Calculations on EuNi₅As₃(0 2 1) surface (Cmcm, No. 63) (terminated by Eu over Ni) with r2SCAN yield an electron work function of 3.86 eV.